First-principles data

Experiment gives Cu2ZnSnS4 (I-4) a thermal conductivity of 4.72 W/(m K) (300 K). According to r2SCAN meta-GGA, tetragonal Cu2ZnSnS4 (I-4) (temperature: 300 K) has a lattice thermal conductivity (kL) of 9.4 W/(m K), a lattice contribution to thermal conductivity in the isotopically pure limit of 9.5 W/(m K), a phonon thermal conductivity κph in grains of size 100 nm of 3.7 W/(m K), a thermal diffusivity due to phonons of 4.9 mm²/s, a heat capacity at constant volume (Cv) of 1.91 MJ/(m³ K) and a heat-capacity-weighted anharmonic phonon linewidth as a percentage of frequency of 2.1.